First-principles data

Task: estimate the PBEsol, with independent particles result for Sc3Cu4Si4 (Immm, orthorhombic) (gap: HSE06, wavelength: 365, period: 100, width: 30, height: 150).
Answer: film's refractive index n at 365 nm 2.61 and film's extinction coefficient k at 365 nm 2.68

Q: What does r2SCAN, with independent particles give for Ni2TaAl (Fm-3m) (gap: HSE06, wavelength: 365, period: 100, width: 30, height: 100)?
A: The film's refractive index n at 365 nm is 3.99 and the film's extinction coefficient k at 365 nm is 2.55.